First-principles data

Calculations on RuNiAl2 [#225] with DFT-PBE yield a conventional cell volume (Z = 4) of 205.1 Å³.

With DFT-PBE, we obtain for PtAl2 [#140] a volume of the conventional unit cell (12 atoms) of 197.3 Å³.

With DFT-r2SCAN, we obtain for Tl7Sn3 [#12] a unit-cell volume of 591.9 Å³ and a number of atoms in the cell of 20.

With DFT-PBEsol, we obtain for Li2ScTa [#25] a unit cell volume (4 atoms) of 74.22 Å³.

Calculations on NaYVO4 [#57] with PBE+U yield a volume of the unit cell (28 atoms) of 352.0 Å³.

Calculations on TaNb7Mo4 [#139] with BEEF-vdW yield a cell volume V of 415.6 Å³, a number of formula units Z of 2 and a volume per atom of 17.32 Å³.

Calculations on TaCo4Ga3 [#139] with DFT-PBEsol yield a unit-cell volume (Z = 2) of 193.7 Å³.

With DFT-r2SCAN, we obtain for Cu3In2 [#164] a volume of the conventional unit cell (Z = 1) of 83.10 Å³ and a volume per atom of 16.62 Å³.